DFT results

When Cu3Rh (#221) is calculated with PET-MAD-S 1.6 (machine-learned potential), the unit cell volume (4 atoms) is 48.65 Å³. We ran DFT-r2SCAN on FeHf3Te2Zr3 (#189) and found that its unit cell volume (9 atoms) is 188.3 Å³. We ran r²SCAN+rVV10 on Cd2Se3Sn2Te (#38) and found that its unit cell volume (16 atoms) is 424.7 Å³. We ran vdW-DF-cx on kagome-staircase Ni3O8V2 and found that its unit cell volume (Z = 4) is 539.2 Å³ and its volume per atom is 10.37 Å³.